DFT results

Formula  Space group  System  Functional  Remark  Result
Tl2PrYSe4  P2/m  -  r²SCAN+rVV10  -  electron mass (along a) 0.44 m_e; electron mass (along b) 0.71 m_e; electron mass (normal to the ab plane) 5.4 m_e
CdCl2-type cadmium bromide  R-3m  300 K  r²SCAN+rVV10  -  median speed (heat carriers along the best direction) 1.4 km/s; median lifetime (heat carriers along the best direction) 7.0 ps
CsRbCdSnTe4  Fdd2  (010) surface  r²SCAN+rVV10  -  surface energy 0.2 J/m2
Ca3AuIn2  P4/mmm  -  r2SCAN  -  elastic constant (C11) 64.0 GPa; elastic constant (C12) 29.3 GPa; elastic constant (C13) 37.5 GPa; elastic constant (C33) 51.1 GPa; elastic constant (C44) 35.1 GPa; elastic constant (C66) 32.2 GPa
K2NiAs2 (potassium nickel arsenide)  Cmcm  -  r²SCAN+SOC  The undoped crystal's own electrons and holes change the coefficient by 10 μV/K or more up to 10¹⁸ per cm³ at 300 K, up to 10²⁰ at 600 K and up to 10²⁰ at 900 K, and the second set's often at heavier doping and lower temperature too. Those values, of which some even have their sign reversed, hang on the gap, and on giving electrons and holes the same relaxation time. r2SCAN usually makes a gap too narrow. HSE06 gives these bands a gap of 1.41 eV  undoped conductivity over relaxation time (300 K) 0.017 ×10¹⁸ per Ω m s; undoped conductivity over relaxation time (600 K) 0.91 ×10¹⁸ per Ω m s; undoped conductivity over relaxation time (900 K) 3.8 ×10¹⁸ per Ω m s
SrGdCuSe2S  Cmcm  -  r2SCAN  -  field gradient Vzz (Se) 9.53 ×10²¹ V/m²; field gradient's asymmetry (Se) 0.22; field gradient Vzz (S) 5.13 ×10²¹ V/m²; field gradient's asymmetry (S) 0.71; quadrupole coupling size (S) 8.60 MHz; highest NQR line (S) 4.65 MHz
La2MgFeO6 (lanthanum magnesium iron oxide)  C2/m  -  r²SCAN+U and HSE06  -  highest polar longitudinal frequency 719 cm-1
Sr2Pd3Ga4Sn  P-4m2  -  r2SCAN  -  volume 21 Å³/atom
PtAuBi  F-43m  -  r2SCAN  -  electrons per atom (filled shells, Bi 6p) 3.1; band centre from the Fermi level (filled shells, Bi 6p) -3.86 eV
In3GaP4 (indium gallium phosphide)  P-43m  V_Ga center  r²SCAN with HSE06 band edges  -  zero phonon line (hole capture at charge -3) 0.91 eV; relaxation energy (hole capture at charge -3) 0.14 eV; mean phonon energy (hole capture at charge -3) 19 meV; emission peak if radiative (hole capture at charge -3) 0.77 eV
orthorhombic perovskite calcium hafnate  -  -  HSE06  -  calculated least direct gap 6.17 eV; calculated band gap with spin-orbit coupling 6.11 eV
Sr2Ni(PO4)2  P2_1/c  (100) face, O termination above Sr, from the bulk band edges  HSE06  -  surface electron affinity 1.1 eV
cesium tetrafluoroaurate  Immm  -  PBE0  without LO-TO splitting  top optical phonon 599 cm-1
Pt2CuAl intermetallic  P4/mmm  -  r2SCAN  -  density of states within about 0.4 eV of the Fermi level 0.202 states/eV per atom
clinopyroxene zinc metasilicate  -  small electron polaron  r2SCAN  no self-trapped carrier was found  trapping energy 0.00 eV
HfSn4S8Se2  P3m1  -  r²SCAN+rVV10  -  density 5.032 g/cm³; mean distance to the nearest neighbour 2.585 Å; lattice constant a 3.683 Å; lattice constant c 29.99 Å; mean distance from the Hf site to its 6 nearest neighbours 2.601 Å